First-principles data

Task: estimate the PBEsol result for ZrSeS (space group Imma).
Answer: cell volume (Z = 8) 573.1 Å³

Task: estimate the r2SCAN result for Cd$_3$IrO$_6$ (space group R3).
Answer: cell volume (hexagonal axes, Z = 3) 381.9 Å³ and volume per atom 12.73 Å³

Q: What does PBE give for LuFe$_4$Ge$_2$ (space group Pnnm)?
A: The cell volume is 198.8 Å³, the number of formula units Z is 2 and the volume per atom is 14.20 Å³.

Task: estimate the PET-OMat-S (machine-learned potential) result for Ta$_2$W$_3$ (space group R-3m).
Answer: cell volume (hexagonal axes) 253.6 Å³ and number of formula units Z 3

Q: What does vdW-DF-cx give for GeC2O6 (space group C2)?
A: The cell volume (Z = 2) is 161.7 Å³.

Q: What does SevenNet-0 (machine-learned potential) give for NaSb (space group P2$_1$/c)?
A: The cell volume (Z = 8) is 489.2 Å³.

Task: estimate the r2SCAN result for lanthanum(III) tungstate (La$_2$W$_3$O$_{12}$) (space group C2/c).
Answer: cell volume 1034 Å³ and number of atoms in the cell 68

Task: estimate the MACE-MPA-0 (machine-learned potential) result for Hf2NbO6 (space group P-3m1).
Answer: cell volume (Z = 1) 97.19 Å³

Q: What does r2SCAN+rVV10 give for PbAs$_2$Po$_4$ (space group C2/m)?
A: The cell volume is 464.0 Å³, the number of formula units Z is 2 and the volume per atom is 33.14 Å³.

Task: estimate the r2SCAN result for rhombohedral perovskite lanthanum aluminate.
Answer: cell volume (hexagonal axes, 30 atoms) 327.3 Å³

Task: estimate the HSE06 result for sodium zinc antimonide (NaZnSb) (space group P-6m2).
Answer: cell volume (3 atoms) 83.88 Å³

Task: estimate the r2SCAN result for TiCu$_2$Au (space group F-43m).
Answer: cell volume (Z = 4) 227.5 Å³